Computed values

ordered CaMg0.5Zn0.5AsCl (P3m1)
functional: r2SCAN
cell volume: 198.9 Å³
number of atoms in the cell: 8
volume per atom: 24.86 Å³